Simulation summary

We ran r²SCAN with HSE06 band edges on Sr_Zn in scheelite-type SrZnF4 (in the growth limit that most favours this defect) and found that its formation energy with Fermi level in mid gap is 0.73 eV.

We ran r²SCAN with HSE06 band edges on Cl_O in GeAt4O12 (space group P-1) (2i site at (0.16, 0.24, 0.88), in equilibrium with the host's decomposition products) and found that its formation energy with Fermi level in mid gap is 1.63 eV.